Simulation summary

HSE run on NaAgP2O6 in C2/c finished: calculated min. direct gap = 4.89 eV, calculated band gap including spin-orbit coupling = 4.55 eV
r²SCAN run on ZrV₂Al₅ in I4/mmm finished: density of states at the Fermi level = 0.57 per eV per atom
r²SCAN with HSE06 band edges run on CaZn(CO3)2 in R-3, interstitial Zn, in the growth that favours it most (remark: further charges may be stable) finished: defect formation energy at mid-gap = 3.79 eV
r²SCAN run on La₂Ir₂Sn in C2/c finished: electronic density of states N(E_F) with SO coupling = 0.55 per eV per atom